{"formula": "GaSrSiH", "sg": "No. 156", "xc": "r2SCAN", "ab-plane effective electron mass [mₑ]": 0.22, "effective mass of electrons along the crystallographic c axis [mₑ]": 0.74}